Simulation summary

Calculations on monoclinic Sc2CsBr6 (space group C2/m) with r2SCAN+rVV10 yield a largest atom-resolved magnetic moment of 0.33 Bohr magnetons and a saturation magnetization of 0.00 T.
Calculations on yttrium scandate (100) covered by magnesium germanide (110) with r2SCAN+rVV10 yield a work of separation W_sep of 1.23 J m⁻², a shortest film–substrate distance of 1.99 Å and an interfacial dipole of 1.17 eV.
Calculations on orthorhombic RhFeZnO4 (space group Imma) with r2SCAN+U yield a mean Zn Bader volume of 10.9 Å³, a mean Fe Bader volume of 7.5 Å³, a mean Rh Bader volume of 11.7 Å³ and a mean O Bader volume of 11.5 Å³.
Calculations on an yttrium monovacancy in orthorhombic CdYCsSe3 (space group Cmcm) with r2SCAN+rVV10 with HSE06 band edges (remark: further charges may be stable) yield a zero-phonon line for electron capture in charge state -2 of 1.59 eV, a structural relaxation energy after a defect of charge -2 captures an electron of 0.73 eV, an average phonon energy for electron capture in charge state -2 of 15 meV, a lower limit of the Huang-Rhys parameter for electron capture at q = -2 of 50.0, a classical barrier for electron capture by multiphonon emission at a center of charge -2 of 0.25 eV and a luminescence peak if a centre of charge -2 captures an electron radiatively of 0.86 eV.
With r2SCAN+U+rVV10, we obtain for orthorhombic NiBi2O5 (space group P2_12_12_1) a crystal density of 9.13 g/cm^3 and an energy relative to competing phases of -1 meV atom⁻¹.
With r2SCAN with the RPA's correction, we obtain for a neutral N vacancy in MgCr2N3 (space group P-3m1) a N vacancy formation energy with RPA correction of 0.93 eV.
With r2SCAN+U, we obtain for Nb9MoO25 (space group C2) an EFG V_zz (Mo) of 7.60 ×10²¹ V/m², an electric field gradient asymmetry η at the molybdenum nucleus of 0.00, a magnitude of the Mo quadrupole coupling constant of 4.04 MHz and a highest pure quadrupole resonance frequency of molybdenum of 1.21 MHz.
With r2SCAN shifted to the HSE06 gap, we obtain for monoclinic AgInH2P2O8 (space group P2_1/c) a direct absorption onset at α = 1 μm⁻¹ of 5.68 eV, a calculated blueshift of the absorption onset from the bandgap of 1.24 eV, a direct absorption onset at α = 10 μm⁻¹ of 7.33 eV, a direct optical absorption coefficient α at λ = 589 nm of 0.00 per μm and a theoretical maximum power conversion efficiency of a 0.5 μm thick solar cell from direct absorption of 0.0 %.
With DFT (r2SCAN), we obtain for triclinic CuTb2Ge4O12 (space group P-1) (temp. 300 K) a Λ_median of heat-carrying phonons of 34 nm, a κ-weighted median phonon speed of 2.6 km/s and a median phonon scattering time for heat-carrying modes of 11 ps.
With DFT (r2SCAN), we obtain for a neutral carbon monovacancy in tetragonal Cr4LaC4 (space group I4/m) (C-rich limit) a defect formation energy of 1.5 eV.
With DFT (r2SCAN), we obtain for a neutral copper monovacancy in rhombohedral Cu3LiS3 (space group R3m) (Cu-rich limit) a defect formation energy of 1.0 eV.
With r2SCAN+rVV10 shifted to the HSE06 gap, we obtain for monoclinic GaRb3S3 (space group C2/m) a refractive index (589 nm, 33° from c) of 1.91, an index of refraction along b at a wavelength of 589 nm of 1.97 and a n (λ = 589 nm, E at 47° to a) of 1.99.
Calculations on As on Si's site next to C on Si's site in diamond cubic Si (space group Fd-3m) with hybrid DFT (HSE06) yield an E_bind (positive means attraction) for Fermi energy at the valence band edge of -0.57 eV, an E_bind (positive means attraction) for Fermi energy at mid-gap of -0.57 eV, an E_bind (positive means attraction) for Fermi energy at the conduction band edge of 0.15 eV and an E_bind (positive means attraction) for neutral pair from neutral constituents of -0.08 eV.
With r2SCAN+U, we obtain for trigonal PuMg2Rb3Cl9 (space group P-3m1) an average Bader charge of Rb of 0.89 e, an average Bader charge of Mg of 1.75 e, an average Bader charge of Pu of 1.56 e and an average Bader charge of Cl of -0.86 e.
Calculations on WReSe3Te (space group P3m1) with optB86b-vdW yield a formation energy of -0.2 eV/atom.
With DFT (LDA), we obtain for orthorhombic CoFe2 (space group Cmmm) a formation energy of 0.0 eV/atom.
Calculations on tetragonal Zn5HfSc2 (space group I4/mmm) with DFT (r2SCAN) yield a total spin magnetization with SOC of 0.39 μB per formula unit.
Calculations on monoclinic ZnTiVP3O12 (space group Cc) with r2SCAN+U yield a valence band edge splitting ΔE_v between spin channels of 1.89 eV and a conduction band edge splitting ΔE_c between spin channels of 0.06 eV.
Calculations on hexagonal Ir12Ba2Si7 (space group P-6) with DFT (r2SCAN) yield a ρλ product along the least favorable axis of 52.1 ×10⁻¹⁶ Ω m².
Calculations on amorphous boron silicon yttrium zinc oxide (Si/(B+Si+Y+Zn) = 0.18, Y/(B+Si+Y+Zn) = 0.18, Zn/(B+Si+Y+Zn) = 0.06) with r2SCAN+rVV10 (remark: a learned potential made the glass) yield a longitudinal sound speed c_L of 5.25 km/s and a shear wave velocity of 2.81 km/s.
With r2SCAN+rVV10, we obtain for monoclinic AlGa2Te3 (space group C2/m) (temp. 600 K) a lattice heat conductivity of 2.5 W/m-K, a lattice thermal conductivity κ_l in the absence of isotopic disorder of 2.5 W/m-K, a κ_L at 100 nm grain size of 1.7 W/m-K, a thermal diffusivity of the lattice of 1.9 mm²/s, a volumetric specific heat at constant volume of 1.32 MJ/(m³ K) and a heat-capacity-weighted anharmonic linewidth-to-frequency ratio in percent of 2.3.
Calculations on cubic PtRhP (space group F-43m) with DFT (r2SCAN) yield a density of states at the Fermi energy including spin-orbit interaction of 0.50 per eV per atom and an E_coh (SOC) of 5.17 eV/atom.
Calculations on the niobium digermanide/indium phosphide (001) contact with DFT (r2SCAN) yield a specific interfacial energy of 1.04 J m⁻².
With r2SCAN+rVV10, we obtain for orthorhombic Au2SiS3 (space group Cmc2_1) an average volume per atom of 22 Å³/atom.
Calculations on monoclinic ReCa2Na2O6 (space group C2/m) with DFT (r2SCAN) yield an absolute local spin moment on Re including SOC of 0.42 Bohr magnetons.
With r2SCAN+rVV10 shifted to the HSE06 gap, we obtain for CsMgNpTe3 (space group Cmcm) a calculated blueshift of the absorption onset from the bandgap of 0.13 eV, a direct absorption onset at α = 10 μm⁻¹ of 2.47 eV and a theoretical maximum power conversion efficiency of a 0.5 μm thick solar cell from direct absorption of 22.7 %.
With r2SCAN+rVV10, we obtain for triclinic C10H8N2O4S (space group P-1) a dE_g/dP of -129 meV/GPa, a calculated V(dE_g/dV) of 2.04 eV, a calculated direct-gap volume deformation potential a_V of 1.62 eV and a bulk modulus B of 15.8 GPa.
With r2SCAN+D3(BJ)-ATM, we obtain for orthorhombic NbRb2SeBr3F2 (space group Fmm2) a direction-averaged optical dielectric constant of 3.115 and a long-wavelength refractive index n_∞ averaged over polarisation directions of 1.765.
With DFT (r2SCAN), we obtain for BaMn2As2 (space group I4/mmm) (at 600 K) an a-axis lattice thermal conductivity of 2.2 W/m-K, a lattice thermal conductivity along the b axis of 2.2 W/m-K and a κ_ph ∥ c of 1.2 W/m-K.
With vdW-DF2, we obtain for TiIr2Ge (space group Fm-3m) an average volume per atom of 16 Å³/atom.
Calculations on monolayer hafnium diselenide on a 1T-TaSe2 electrode with r2SCAN+rVV10 yield an unrelaxed separation energy per unit area of 0.260 J m⁻², an interlayer distance of 3.391 Å and a contact work function of 4.848 eV.
With r2SCAN+U, we obtain for rhombohedral TiRh2CoO6 (space group R3) a modulus of rigidity (G) of 76.1 GPa, an elastic modulus of 205 GPa, a Poisson coefficient of 0.35, a crystal density of 6.50 g/cm^3, a bulk modulus B of 223 GPa and a universal elastic anisotropy (A_U) of 0.45.